## tetragonal KAlF4(001) with a β-W(100) overlayer
r²SCAN+rVV10 results
remark: this method failed a lab check: work of separation
work of separation per unit area: 0.48 J/m2

## C14H11AgN6O3 (space group P-1, no. 2)
r²SCAN+rVV10 results
mean net atomic charge of Ag from Bader analysis: 0.65 e
mean net atomic charge of C from Bader analysis: 0.35 e
mean net atomic charge of O from Bader analysis: -0.59 e
mean net atomic charge of N from Bader analysis: -0.93 e
mean net atomic charge of H from Bader analysis: 0.17 e

## InGa3N4 (space group P3m1)
r2SCAN results
In RMS displacement per axis at 0 K: 0.034 angstrom
Ga RMS displacement per axis at 0 K: 0.036 angstrom
N RMS displacement per axis at 0 K: 0.050 angstrom

## C10H16O5 (space group P1), at 0.5 GPa
rVV10 results
volumetric strain: -3.116 %